First-principles data

Q: What does DFT (r2SCAN) give for ScGeTaO6 (space group P42nm)?
A: The energy above hull is 57 meV/atom, the cohesive energy is 6.53 eV/atom, the density is 6.64 g/cm³ and the formation energy with spin-orbit coupling is -2.868 eV/atom.

Task: estimate the DFT (r2SCAN) result for TaVMn₂ (space group Pmma).
Answer: formation energy -0.09 eV/atom